Task: estimate the r2SCAN+rVV10 result for hexagonal CdSe (10-10) grown on cubic GeTe (100), lattice match 2.
Answer: work of separation 0.397 J/m^2, shortest interfacial contact distance 2.51 Å and interface dipole 0.283 eV